Calculated properties

Br1 Cl1 Sb2 Se2 (space group Cm) by r2SCAN+D3(BJ)-ATM => cell volume 704.5 Å³, number of formula units Z 4, volume per atom 29.35 Å³
MgAl6C3O4 (space group R3) by r2SCAN meta-GGA => cell volume (hexagonal axes) 471.7 Å³, number of formula units Z 3
C1 Ge3 Sm5 (space group P6_3/mcm) by r2SCAN meta-GGA => cell volume 436.3 Å³, number of atoms in the cell 18
tetragonal barium titanate by rigid-ion Morse (force field) (remark: doubtful) => cell volume (Z = 1) 64.12 Å³